Computed values

When Ru$_{2}$MnGa (P4/mmm) is calculated with r²SCAN, the real permittivity ε′ at 633 nm is -1.3 and the imaginary part of the dielectric function at 633 nm is 27.
We ran r2SCAN, Reuss's bound at 300 K on HfZr4C4 (P-1) and found that its bulk modulus in the Reuss approximation at T = 300 K from the r2SCAN meta-GGA is 183.2 GPa.
We ran r²SCAN on Be$_{2}$SSe (P$\bar{4}$m2) and found that its mean atomic volume is 16 Å³ per atom.
When a Pd atom occupying a Rh lattice site (PdRh) in MnRh$_{2}$S$_{4}$ (I4$_{1}$/amd) (1 of 8 replaced) is calculated with PBEsol+DMFT, the largest persistent d-electron local moment in the paramagnet is 4.678 μB and the largest equal-time local magnetic moment of any d shell is 4.716 μB.
We ran r²SCAN on Ni8Ir (I4/mmm) and found that its highest lattice vibrational frequency is 290 cm-1, its first moment of the normalized phonon density of states is 199 cm-1, its Debye temperature from the mean phonon frequency is 382 K, its width of the largest phonon bandgap is 0 cm-1, its zero-point energy (ZPE) is 37.1 meV atom⁻¹ and its gravimetric heat capacity at constant volume (298 K) is 0.313 J g⁻¹ K⁻¹.
When a (10$\bar{2}$)-oriented surface of C$_{9}$H$_{4}$FeN$_{2}$O$_{4}$ (P2$_{1}$/c) (OH termination above H) is calculated with r2SCAN+rVV10, the vertical relaxation of surface oxygen (negative towards the centre of the slab) is 0.00 angstrom and the vertical relaxation of surface hydrogen (negative towards the centre of the slab) is -0.03 angstrom.
When a vanadium disulfide contact to titanium trisulfide monolayer is calculated with r2SCAN+rVV10, the ideal work of separation (unrelaxed) is 0.309 J/m², the interface distance d is 3.29 angstrom, the WF of the contact is 5.67 eV and the shift of the vacuum level caused by the 2D overlayer is -0.139 eV.
When hafnium monosilicide (001) grown on hexagonal cadmium selenide (11$\bar{2}$0) is calculated with r2SCAN+rVV10, the shortest interatomic distance across the interface is 2.62 angstrom and the interfacial dipole is -0.60 eV.